Calculated properties

We ran DFT (PBE) on Sc$_{2}$Mn$_{2}$Os$_{3}$B$_{4}$ (space group Pbam, orthorhombic) and found that its unit cell volume is 245.7 Å³ and its number of formula units Z is 2. We ran DFT (PBEsol) on ruthenium (space group Fm-3m, cubic) (remark: doubtful) and found that its cell volume is 53.42 Å³, its number of atoms in the cell is 4 and its volume per atom is 13.36 Å³. We ran r2SCAN+D4 on AlGeH$_{3}$CO$_{3}$ (space group R-3, rhombohedral) and found that its unit cell volume (hexagonal axes) is 605.3 Å³, its number of atoms in the cell is 54 and its volume per atom is 11.21 Å³. We ran DFT (LDA) on PbCdSeTe (space group P-4m2) and found that its volume of the unit cell is 280.1 Å³ and its number of atoms in the cell is 8. We ran DFT (r2SCAN) on CaIr$_{2}$Al (space group R-3m, rhombohedral) and found that its volume of the unit cell (hexagonal axes, 36 atoms) is 626.0 Å³. When Sc$_{2}$SeTe$_{2}$ (space group R-3m, rhombohedral) is calculated with rev-vdW-DF2, the unit cell volume (hexagonal axes) is 403.9 Å³, the number of formula units Z is 3 and the volume per atom is 26.92 Å³. When LaCu$_{2}$Ge$_{3}$ (space group I4/mmm, tetragonal) is calculated with DFT (r2SCAN), the unit cell volume is 441.8 Å³ and the number of formula units Z is 4. We ran HISS on Cd3HgZn2Te6 (space group Cm) and found that its cell volume is 780.0 Å³, its number of atoms in the cell is 24 and its volume per atom is 32.50 Å³. We ran DFT (r2SCAN) on WTi$_{3}$Si$_{4}$ (space group Pmm2, orthorhombic) and found that its unit cell volume (8 atoms) is 118.0 Å³. We ran DFT (r2SCAN) on NiWF$_{6}$ (space group R-3, rhombohedral) and found that its cell volume (hexagonal axes, Z = 3) is 304.2 Å³ and its volume per atom is 12.67 Å³. We ran SevenNet-l3i5 (machine-learned potential) on lutetium oxyselenide (space group P-3m1, trigonal) and found that its unit cell volume (5 atoms) is 81.49 Å³ and its volume per atom is 16.30 Å³. We ran DFT (PBEsol) on Y2PtAg (space group Fm-3m) and found that its cell volume V is 344.2 Å³ and its number of formula units Z is 4.